At the r²SCAN level, InMn8Hf3 (P3m1) shows a largest sphere-integrated spin magnetisation of 3.36 μ_B.

According to r²SCAN, CuEuSF (P4/nmm) has a fluorine electric field gradient (Vzz) of 1.77 ×10²¹ V/m² and an asymmetry parameter of the electric field gradient at F of 0.00.

According to r²SCAN+rVV10, Y6BiAs2Te3 (C2/m) has a DOS-weighted average of E − EF over occupied Te 5p states of -4.16 eV.

At the r²SCAN+U level, CrMnCoO4 (P4_122) (remark: may be too low, without LO-TO splitting) shows an ω_max of 690 1/cm.